DFT results

Q: What does r²SCAN with HSE06 band edges give for F on O's site in Sc2(SeO3)2(SeO4) in P21/c (site 4e at 0.23 0.53 0.48)?
A: The ZPL of the conduction-band-to-defect transition (initial charge state +1) is 2.96 eV and the classical CC-diagram barrier to nonradiative electron trapping by a defect of charge +1 is 0.11 eV.

Q: What does HSEsol give for Au4 Nb1 in I4/m, no. 87?
A: The lowest zone-centre optic mode frequency (negative when imaginary) is 87.28 cm^-1.

Task: estimate the r2SCAN result for Y2PdSi3 in P6/mmm.
Answer: ω$_{p}$ 3.44 eV, √⟨v_F²⟩ 5.08 ×10⁵ m/s, interconnect figure of merit ρλ 22.0 ×10⁻¹⁶ Ω m², plasma frequency along the direction where it is lowest 3.29 eV, maximum plasma frequency 3.52 eV and product of bulk resistivity and mean free path (ρ$_{0λ}$) along the optimal axis 21.5 ×10⁻¹⁶ Ω m²

Q: What does r2SCAN give for Sr2Zr7O16 in R-3 (at 600 K)?
A: The median phonon MFP for thermal transport is 17 nm, the median phonon group velocity (heat-carrying modes) is 3.7 km s⁻¹ and the median phonon scattering time for heat-carrying modes is 4.1 ps.

Task: estimate the PBEsol result for In1 Pd2 Ta1 in P4/mmm, no. 123.
Answer: formation energy -0.4 eV atom⁻¹

Q: What does r²SCAN+rVV10 give for Fr2 I6 In1 Rb1 in Fm$\bar{3}$m, no. 225?
A: The highest-frequency I NQR line is 177 MHz.

Q: What does r2SCAN give for Hf1 Rh4 V1 Zn2 in P4/mmm, no. 123?
A: The intensity reflection coefficient at 450 nm is 56 %, the intensity reflection coefficient at 550 nm is 49 %, the intensity reflection coefficient at 633 nm is 49 % and the intensity reflection coefficient at 650 nm is 50 %.

Q: What does r²SCAN+rVV10 give for La1 O4 Ti1 Tl1 in P4/nmm, no. 129?
A: The ΔE$_{hull}$ is 28 meV atom⁻¹, the cohesive energy is 6.30 eV atom⁻¹, the calculated density is 7.27 g/cc and the formation energy E$_{f}$ calculated with spin–orbit coupling (SOC) is -3.002 eV atom⁻¹.